Calculated properties

Mn₃FeRh₂As₃ (Amm2, no. 38) / DFT-r2SCAN / number of 3d electrons per manganese atom in filled states: 5.5 / occupied Mn 3d band center relative to the Fermi level: -3.39 eV / number of 3d electrons per iron atom in filled states: 6.8 / occupied Fe 3d band center relative to the Fermi level: -2.81 eV / number of 4d electrons per rhodium atom in filled states: 8.4 / occupied Rh 4d band center relative to the Fermi level: -2.94 eV
ZnAl2GeN4 (I-42m), Si on Al's site / DFT-HSE06 / (+/0) thermodynamic transition level above the valence band edge: 4.18 eV / (+/0) thermodynamic transition level below the conduction band edge: 0.05 eV
IrSbSe (Pca21) / DFT-r2SCAN / calculated band-gap energy: 1.12 eV
Hf₃Ti₇Ga₃Sb₃ (P6̄2m, no. 189) / DFT-r2SCAN / avg. Bader charge (Hf): 0.92 e / avg. Bader charge (Ti): 1.04 e / avg. Bader charge (Ga): -1.59 e / avg. Bader charge (Sb): -1.76 e
TiCu3Zn9 (C2/m) / DFT-r2SCAN (remark: metallic, and in good metals electrons carry most of the heat) / Pugh ratio (K/G): 2.00 / longitudinal speed of sound: 4.89 km s⁻¹ / transverse wave speed c_T: 2.68 km s⁻¹ / mean sound speed: 2.99 km s⁻¹ / Debye temperature: 372 K / lower limit of lattice thermal conductivity: 1.0 W/m-K
C₁₂H₁₁Br₄NO₂ (P2₁, no. 4) / r2SCAN+rVV10 shifted to the HSE06 gap / photon energy at which the direct absorption coefficient reaches 1 μm⁻¹: 5.19 eV / calculated onset energy in excess of the band gap E_g: 0.12 eV / photon energy at which the direct absorption coefficient reaches 10 μm⁻¹: 5.94 eV / linear absorption coefficient (direct transitions, 589 nm): 0.00 per μm / theoretical maximum power conversion efficiency of a 0.5 μm thick solar cell from direct absorption: 0.0 %
Cu₂Au₆Ga (P4₂/mnm, no. 136) / DFT-r2SCAN / σ_abs/V for a small spherical nanoparticle in water at λ = 400–700 nm: 26 μm²/μm³ / σ_abs/V for a small spherical nanoparticle in water at λ = 700–1350 nm: 1.6 μm²/μm³
YPd₄AuAl₂ (I4/mmm, no. 139) / DFT-r2SCAN / Y 4d partial density of states at the Fermi level per eV per Y atom: 0.21 / Pd 4d partial density of states at the Fermi level per eV per Pd atom: 0.13 / Au 5d partial density of states at the Fermi level per eV per Au atom: 0.049 / Al 3p partial density of states at the Fermi level per eV per Al atom: 0.29
La₆Al₂C (Fm3̄m, no. 225) / DFT-r2SCAN / number of electrons outside the atoms per formula unit: 0.11
LiSmP₄O₁₂ (C2/c, no. 15) / DFT-r2SCAN / m_n* at 16° to the bc-plane normal: 0.53 m0 / effective electron mass in the b direction: 0.54 m0 / m_e* at 16° from c: 0.58 m0
MgCo2F6 (R3) / r2SCAN+U / calculated band-gap energy: 3.66 eV
ordered RbMg₀.₅Cd₀.₅F₃ (Fm3̄m, no. 225), biaxially strained by -1% in the (001) plane / DFT-HSE06 / calculated direct band gap: 7.300 eV / total energy per atom referenced to zero strain: 1.590 meV/atom / average in-plane stress (tensile positive): -1.398 GPa
TiMoNi (I4mm, no. 107) / DFT-r2SCAN / ρ: 8.042 g/cm^3 / average nearest-neighbour interatomic distance: 2.630 Å / lattice parameter a: 2.645 Å / unit-cell edge length c: 11.96 Å / mean distance between the molybdenum site and the 14 closest atoms: 2.884 Å
CdGa₂Br₂Cl₂ (C2/m, no. 12) / r2SCAN+rVV10 / modulus of the chlorine nuclear quadrupole coupling e²Qq/h: 10.8 MHz / highest-frequency Cl NQR line: 5.44 MHz
silicon(IV) fluoride(321) surface (I4̄3m, no. 217) / r2SCAN+D4 / specific surface energy: 0.11 J/m^2
Hf4Ru7Ge6 (Im-3m) / DFT-r2SCAN / first-neighbor distance r(Ru–Ge): 2.50 Å / first-neighbor distance r(Hf–Ru): 2.87 Å